First-principles data

## BaHfAs₂ (R3̄m)
HSE06 results
unit cell volume (hexagonal axes): 318.8 Å³
number of atoms in the cell: 12
volume per atom: 26.56 Å³